With r2SCAN+rVV10, we obtain for La3Sb3Y2 (P6_3/mcm) a 5d-projected electron count per La site in the occupied bands of 2.2, a mean energy of the filled lanthanum 5d states measured from the Fermi level of -1.71 eV, a 4f-projected electron count per La site in the occupied bands of 0.1, a mean energy of the filled lanthanum 4f states measured from the Fermi level of -1.69 eV, a 4d-projected electron count per Y site in the occupied bands of 2.1 and a mean energy of the filled yttrium 4d states measured from the Fermi level of -1.83 eV. Calculations on Sb2Si2Y5 (Cmce) with r2SCAN+rVV10 yield a 5p-projected electron count per Sb site in the occupied bands of 3.9 and a mean energy of the filled antimony 5p states measured from the Fermi level of -2.91 eV. With r2SCAN, we obtain for CaHgSiO4·H2O (Cc) a 5d-projected electron count per Hg site in the occupied bands of 9.8, an occupied Hg 5d band center relative to the valence band maximum of -5.32 eV, a 1s-projected electron count per H site in the occupied bands of 0.4, an occupied H 1s band center relative to the valence band maximum of -6.89 eV, a 3p-projected electron count per Si site in the occupied bands of 0.9 and an occupied Si 3p band center relative to the valence band maximum of -3.63 eV. Calculations on Ga3Ge2Sr3 (Cmcm) with r2SCAN yield a 4p-projected electron count per Ge site in the occupied bands of 3.4 and a mean energy of the filled germanium 4p states measured from the Fermi level of -2.76 eV. With r2SCAN, we obtain for Dy4FNa5O16Si4 (I-4) a 5d-projected electron count per Dy site in the occupied bands of 1.2, an occupied Dy 5d band center relative to the valence band maximum of -2.74 eV, a 3p-projected electron count per Si site in the occupied bands of 0.9, an occupied Si 3p band center relative to the valence band maximum of -3.56 eV, a 2p-projected electron count per O site in the occupied bands of 5.1 and an occupied O 2p band center relative to the valence band maximum of -1.95 eV. Calculations on Li2Ba2CeS5 (C2/m) with r2SCAN yield a 5p-projected electron count per Ba site in the occupied bands of 6.0, an occupied Ba 5p band center relative to the valence band maximum of -11.69 eV, a 5d-projected electron count per Ce site in the occupied bands of 2.2, a 4f-projected electron count per Ce site in the occupied bands of 1.0, an occupied Ce 4f band center relative to the valence band maximum of -0.69 eV and a 3p-projected electron count per S site in the occupied bands of 5.1. With r2SCAN, we obtain for InNY2 (R-3m) a 4d-projected electron count per Y site in the occupied bands of 1.7, a mean energy of the filled yttrium 4d states measured from the Fermi level of -2.32 eV, a 5s-projected electron count per In site in the occupied bands of 1.2, a mean energy of the filled indium 5s states measured from the Fermi level of -5.04 eV, a 5p-projected electron count per In site in the occupied bands of 2.2 and a mean energy of the filled indium 5p states measured from the Fermi level of -1.69 eV. With r2SCAN, we obtain for AsPd4Si (Pnma) a 4d-projected electron count per Pd site in the occupied bands of 9.2, a mean energy of the filled palladium 4d states measured from the Fermi level of -3.72 eV, a 3p-projected electron count per Si site in the occupied bands of 2.7, a mean energy of the filled silicon 3p states measured from the Fermi level of -4.92 eV, a 4s-projected electron count per As site in the occupied bands of 1.7 and a mean energy of the filled arsenic 4s states measured from the Fermi level of -11.83 eV. Calculations on Cl2CuRb (R-3m) with r2SCAN+rVV10 yield a 4p-projected electron count per Rb site in the occupied bands of 6.0, an occupied Rb 4p band center relative to the valence band maximum of -9.85 eV, a 3d-projected electron count per Cu site in the occupied bands of 9.7, an occupied Cu 3d band center relative to the valence band maximum of -0.35 eV, a 3p-projected electron count per Cl site in the occupied bands of 5.7 and an occupied Cl 3p band center relative to the valence band maximum of -2.89 eV. Calculations on Ti2NbV2B6 (Cmmm) with r2SCAN yield a 3d-projected electron count per Ti site in the occupied bands of 2.8, a mean energy of the filled titanium 3d states measured from the Fermi level of -2.08 eV, a 4d-projected electron count per Nb site in the occupied bands of 4.1, a mean energy of the filled niobium 4d states measured from the Fermi level of -4.21 eV, a 3d-projected electron count per V site in the occupied bands of 3.9 and a mean energy of the filled vanadium 3d states measured from the Fermi level of -2.09 eV. Calculations on HOTm (F-43m) with r2SCAN yield a 5d-projected electron count per Tm site in the occupied bands of 1.4, an occupied Tm 5d band center relative to the valence band maximum of -2.73 eV, a 2p-projected electron count per O site in the occupied bands of 4.9, an occupied O 2p band center relative to the valence band maximum of -2.50 eV, a 1s-projected electron count per H site in the occupied bands of 1.2 and an occupied H 1s band center relative to the valence band maximum of -1.98 eV. With r2SCAN, we obtain for Pd2Pt4Cu3 (P3m1) a 4d-projected electron count per Pd site in the occupied bands of 9.3, a mean energy of the filled palladium 4d states measured from the Fermi level of -2.60 eV, a 5d-projected electron count per Pt site in the occupied bands of 9.0, a mean energy of the filled platinum 5d states measured from the Fermi level of -3.28 eV, a 3d-projected electron count per Cu site in the occupied bands of 9.8 and a mean energy of the filled copper 3d states measured from the Fermi level of -2.20 eV.